First-principles data

K₃Cm(AsO₄)₂ (P2₁/m, monoclinic) / r2SCAN / b-axis hole effective mass 3.4 m_e
Al₃EuCaO₇ (P2₁, monoclinic) / r2SCAN / hole effective mass along a* 5.4 m_e / b-axis hole effective mass 15 m_e
HgCs₂O₂ (I4/mmm, tetragonal) / r²SCAN+rVV10 / m* of holes parallel to the (001) plane 1.7 m_e / m*h,∥c 2.2 m_e
LiBaPrO3 (P21/m) / r2SCAN / effective mass of holes at 4° to the bc-plane normal 0.88 m_e / effective hole mass along a direction tilted 4° from the c axis 5.4 m_e / b-axis hole effective mass 5.8 m_e
Na3PrHo2Se6 (C2/m) / r²SCAN+rVV10 / a-axis hole mass mh,a 0.70 m_e / b-axis hole effective mass 0.70 m_e / mh* (⊥ ab plane) 1.8 m_e
CuLaS₂ (Pnma, orthorhombic) / r2SCAN / b-axis hole effective mass 0.89 m_e / m*h,∥c 2.4 m_e
CdLaRbO₃ (P2₁/m, monoclinic) / r2SCAN / effective hole mass 21° away from the [101] direction 3.8 m_e / b-axis hole effective mass 5.6 m_e / effective hole mass 2° away from the [10−1] direction 13 m_e
TlRbGeOSe₂ (C2/m, monoclinic) / r²SCAN+rVV10 / b-axis hole effective mass 0.24 m_e / effective hole mass 5° away from the [10−1] direction 7.3 m_e / effective hole mass 15° away from the [101] direction 12 m_e
TmGdH₂Cl₄ (P-6m2, hexagonal) / r²SCAN+rVV10 / m* of holes parallel to the (001) plane 2.8 m_e / m*h,∥c 2.2 m_e
C₃₂H₂₈F₆N₈O₄Zn (P-1, triclinic) / r²SCAN+rVV10 / effective hole mass 6° away from the [1−10] direction 15 m_e / effective hole mass along a direction tilted 9° from the c axis 23 m_e
C₁₆H₁₄Cl₂N₂ (P-1, triclinic) / r²SCAN+rVV10 / effective hole mass 5° away from the [01−1] direction 4.5 m_e
ScBeTlS₃ (Cmcm, orthorhombic) / r2SCAN / m*h,∥c 0.49 m_e / b-axis hole effective mass 0.51 m_e / a-axis hole mass mh,a 1.2 m_e